First-principles data

FrTl5F6 in C2/m | r²SCAN | calculated VBM–CBM gap 3.34 eV
triclinic Pr2MoTe4O14 in #2 | r²SCAN (remark: 4f levels left out) | energy above hull (E_hull) 0.0 meV/atom | mass density 5.38 g/cm^3 | SOC-corrected formation energy -1.976 eV per atom
orthorhombic Cu2BSe3 in #36 | r²SCAN | N_3d(E_F) of Cu in states/(eV·Cu atom) 0.66 | N_2p(E_F) of B in states/(eV·B atom) 0.060 | N_4p(E_F) of Se in states/(eV·Se atom) 0.71
triclinic C20H28Ag2N4O10S2 in #2 | r2SCAN+rVV10 | energy above hull (E_hull) 299 meV/atom | atomisation energy per atom 4.51 eV per atom | mass density 2.02 g/cm^3
AgZn6Ga12 in R-3 | r²SCAN | first-neighbor distance r(Zn–Ga) 2.58 angstrom | first-neighbor distance r(Ag–Ga) 2.64 angstrom
RbKZn2As2 in P-3m1 | r2SCAN+rVV10 | V/N 26.7 Å3/atom
rhombohedral Pt2Te3 in #166 | PBEsol+SOC | λ 0.25 | relative contribution of the three lowest phonon branches to λ 25 % | T_c 0.00 K | anisotropic superconducting transition temperature 0.00 K | phonon-enhanced Sommerfeld coefficient 4.0 mJ/(K² mol of formula units) | N_↑(E_F) + N_↓(E_F) 0.27 per eV per atom
triclinic Gd2W2O9 in #2 | r²SCAN | √⟨u²⟩ per Cartesian component for Gd at 298 K 0.074 angstrom | √⟨u²⟩ per Cartesian component for W at 298 K 0.061 angstrom | √⟨u²⟩ per Cartesian component for O at 298 K 0.088 angstrom
triclinic CuC2NH2Br in #2 | r2SCAN+rVV10 | d_interlayer (bulk) 5.92 angstrom | closest interlayer contact distance 2.78 angstrom
monoclinic MgTi2O5 (magnesium dititanate) in #15 | r²SCAN | energy separation between the two highest valence bands 0.00 eV
monoclinic RhBr3 (rhodium(III) bromide) in #12, at 600 K | r2SCAN+rVV10 | lattice contribution to the thermal conductivity parallel to a 3.5 W m⁻¹ K⁻¹ | κ_L along b 3.5 W m⁻¹ K⁻¹ | κ_lat (c axis) 0.86 W m⁻¹ K⁻¹
tetragonal Mg4Mn4Si3Ge in #107, +1.5% uniaxial strain along [110] | TM (remark: not the ground state; doubtful: the cell isn't fully relaxed) | net magnetization 0.66 μ_B/atom
Ba3Sn8Bi in P3m1 | r²SCAN | reflectivity (450 nm) 63 % | reflectivity (550 nm) 66 % | reflectivity (633 nm) 67 % | reflectivity (650 nm) 67 %
Pm-3m ScPt(110) on I-42m Zr3GeO8(101) | r2SCAN+rVV10 with HSE06 band edges (remark: this method failed a lab check: a barrier's change between two metals on one substrate) | E_c − E_F at the interface 1.19 eV | E_F − E_v at the interface 4.53 eV
SrIn2SnO6 in R-3 | r²SCAN | energy separation between the two highest valence bands 0.00 eV
triclinic NaLi2TiBr6 in #1 | r2SCAN+U+rVV10 | energy separation between the spin-up and spin-down valence band maxima 1.00 eV | spin splitting between the conduction band edges 0.68 eV